DFT results

Compound; System; Functional; Remark; Result; experiment
phosphorus replacing silicon at the interface between PtSi(110) and Si(111); sheet concentration of 1.3×10¹⁴ atoms/cm²; r2SCAN meta-GGA; "the Fermi level reaches a band edge; an idealized interface; this method failed its lab check"; "electron barrier 0.03 eV; hole barrier 0.74 eV"; -
WIr3 on diamond(111); -; r2SCAN with HSE06 band edges; this method failed its lab check; "electron barrier 3.90 eV; hole barrier 1.40 eV"; -
YSi2(001) (I4_1/amd) deposited on LaCuOS(001) (P4/nmm); -; r2SCAN+rVV10 with HSE06 band edges; this method failed a lab check: a barrier's change between two metals on one substrate; "electron barrier 2.17 eV; hole barrier 0.682 eV"; -
Be(0001) (P6_3/mmc) deposited on 4H SiC(10-10); -; r2SCAN+rVV10 with HSE06 band edges; this method failed a lab check: a barrier's change between two metals on one substrate; "electron barrier 1.46 eV; hole barrier 1.68 eV"; -
Os(0001) coating on LaScO3(100); -; r2SCAN+rVV10 with HSE06 band edges; -; electron barrier 2.84 eV; -
NbAs2(001) (C2/m) deposited on MgBe2N2(10-11) (P-3m1); -; r2SCAN+rVV10 with HSE06 band edges; this method failed a lab check: a barrier's change between two metals on one substrate; "electron barrier 3.38 eV; hole barrier 2.05 eV"; -
Pt2Si in contact with 4H-SiC(000-1); -; r2SCAN with HSE06 band edges; this method failed its lab check; "electron barrier 1.26 eV; hole barrier 1.88 eV"; Pt2Si on SiC (α): Schottky barrier for electrons 1.26 eV (n-type, polycrystalline silicide contact)
NbN(10-11) (P-6m2) deposited on Sr2Sn(001) (Pnma); -; r2SCAN+rVV10 with HSE06 band edges; this method failed a lab check: a barrier's change between two metals on one substrate; "electron barrier 0.57 eV; hole barrier -0.04 eV"; -
VN(100) (Fm-3m) deposited on Ag4SiO4(111) (P4_2/n); -; r2SCAN+rVV10 with HSE06 band edges; this method failed a lab check: a barrier's change between two metals on one substrate; "electron barrier 0.71 eV; hole barrier 1.09 eV"; -
CoPt on 4H-SiC(0001); -; r2SCAN with HSE06 band edges; this method failed its lab check; "electron barrier 1.81 eV; hole barrier 1.32 eV"; -
VIr3(111) (Pm-3m) deposited on Sr3P2O8(0001) (R-3m); -; r2SCAN+rVV10 with HSE06 band edges; this method failed a lab check: a barrier's change between two metals on one substrate; "electron barrier 3.65 eV; hole barrier 3.88 eV"; -
YRh2 on c-BN(110); -; r2SCAN with HSE06 band edges; this method failed its lab check; "electron barrier 2.54 eV; hole barrier 3.25 eV"; -